Computed values

BaCaCrF7 (space group P2/c) by r2SCAN+U -> u_rms(Ba) along a at 298 K 0.101 Å, RMS atomic displacement (Ba, b axis, 298 K) 0.104 Å, r.m.s. amplitude of thermal vibration of Ba along the c-axis at T = 298 K 0.090 Å, u_rms(Ca) along a at 298 K 0.085 Å, RMS atomic displacement (Ca, b axis, 298 K) 0.087 Å, r.m.s. amplitude of thermal vibration of Ca along the c-axis at T = 298 K 0.089 Å
HZO (HfZrO4) (space group P2_1, monoclinic) by r2SCAN meta-GGA -> u_rms(Hf) along a at 298 K 0.053 Å, RMS atomic displacement (Hf, b axis, 298 K) 0.054 Å, r.m.s. amplitude of thermal vibration of Hf along the c-axis at T = 298 K 0.052 Å, u_rms(Zr) along a at 298 K 0.054 Å, RMS atomic displacement (Zr, b axis, 298 K) 0.055 Å, r.m.s. amplitude of thermal vibration of Zr along the c-axis at T = 298 K 0.054 Å
CaMg2MnS4 (space group I4/mmm) by r2SCAN meta-GGA -> r.m.s. amplitude of thermal vibration of S along the c-axis at T = 298 K 0.085 Å, √⟨u_⊥c²⟩ of S at 298 K 0.091 Å
Cs2MoSe4 (space group Pnma, orthorhombic) by r2SCAN+rVV10 -> u_rms(Cs) along a at 298 K 0.166 Å, RMS atomic displacement (Cs, b axis, 298 K) 0.164 Å, r.m.s. amplitude of thermal vibration of Cs along the c-axis at T = 298 K 0.170 Å, u_rms(Mo) along a at 298 K 0.130 Å, RMS atomic displacement (Mo, b axis, 298 K) 0.127 Å, r.m.s. amplitude of thermal vibration of Mo along the c-axis at T = 298 K 0.133 Å
Na4NiTeO6 (space group P-1, triclinic) by r2SCAN+U -> u_rms(Te) along a at 298 K 0.056 Å, RMS atomic displacement (Te, b axis, 298 K) 0.061 Å, r.m.s. amplitude of thermal vibration of Te along the c-axis at T = 298 K 0.057 Å, u_rms(O) along a at 298 K 0.076 Å, RMS atomic displacement (O, b axis, 298 K) 0.079 Å, r.m.s. amplitude of thermal vibration of O along the c-axis at T = 298 K 0.077 Å
potassium neodymium tungstate (KNdW2O8) (space group C2/m, monoclinic) by r2SCAN meta-GGA -> u_rms(W) along a at 298 K 0.069 Å, RMS atomic displacement (W, b axis, 298 K) 0.067 Å, r.m.s. amplitude of thermal vibration of W along the c-axis at T = 298 K 0.067 Å, u_rms(O) along a at 298 K 0.093 Å, RMS atomic displacement (O, b axis, 298 K) 0.092 Å, r.m.s. amplitude of thermal vibration of O along the c-axis at T = 298 K 0.091 Å
La2MgVO6 (space group P2_1/c, monoclinic) by r2SCAN+U -> u_rms(La) along a at 298 K 0.073 Å, RMS atomic displacement (La, b axis, 298 K) 0.077 Å, r.m.s. amplitude of thermal vibration of La along the c-axis at T = 298 K 0.070 Å, u_rms(Mg) along a at 298 K 0.065 Å, RMS atomic displacement (Mg, b axis, 298 K) 0.066 Å, r.m.s. amplitude of thermal vibration of Mg along the c-axis at T = 298 K 0.064 Å
Sr2Cu2S3 (space group C2/m, monoclinic) by r2SCAN meta-GGA -> u_rms(S) along a at 298 K 0.102 Å, RMS atomic displacement (S, b axis, 298 K) 0.093 Å, r.m.s. amplitude of thermal vibration of S along the c-axis at T = 298 K 0.104 Å
AgIn5Te8 (space group P-42m, tetragonal) by r2SCAN+rVV10 -> r.m.s. amplitude of thermal vibration of Ag along the c-axis at T = 298 K 0.184 Å, √⟨u_⊥c²⟩ of Ag at 298 K 0.180 Å, r.m.s. amplitude of thermal vibration of In along the c-axis at T = 298 K 0.136 Å, √⟨u_⊥c²⟩ of In at 298 K 0.132 Å, r.m.s. amplitude of thermal vibration of Te along the c-axis at T = 298 K 0.127 Å, √⟨u_⊥c²⟩ of Te at 298 K 0.133 Å
Ba(SCN)Cl (space group P2_1/m, monoclinic) by r2SCAN meta-GGA -> u_rms(Ba) along a at 298 K 0.117 Å, RMS atomic displacement (Ba, b axis, 298 K) 0.114 Å, r.m.s. amplitude of thermal vibration of Ba along the c-axis at T = 298 K 0.134 Å, u_rms(C) along a at 298 K 0.117 Å, RMS atomic displacement (C, b axis, 298 K) 0.131 Å, r.m.s. amplitude of thermal vibration of C along the c-axis at T = 298 K 0.140 Å
Ca2ZnHfS5 (space group Cmc21) by r2SCAN meta-GGA -> u_rms(Ca) along a at 298 K 0.095 Å, RMS atomic displacement (Ca, b axis, 298 K) 0.113 Å, r.m.s. amplitude of thermal vibration of Ca along the c-axis at T = 298 K 0.136 Å, u_rms(Zn) along a at 298 K 0.103 Å, RMS atomic displacement (Zn, b axis, 298 K) 0.133 Å, r.m.s. amplitude of thermal vibration of Zn along the c-axis at T = 298 K 0.115 Å
CsYSe4 (space group P4/nbm, tetragonal) by r2SCAN+rVV10 -> r.m.s. amplitude of thermal vibration of Cs along the c-axis at T = 298 K 0.129 Å, √⟨u_⊥c²⟩ of Cs at 298 K 0.162 Å, r.m.s. amplitude of thermal vibration of Y along the c-axis at T = 298 K 0.122 Å, √⟨u_⊥c²⟩ of Y at 298 K 0.092 Å, r.m.s. amplitude of thermal vibration of Se along the c-axis at T = 298 K 0.125 Å, √⟨u_⊥c²⟩ of Se at 298 K 0.105 Å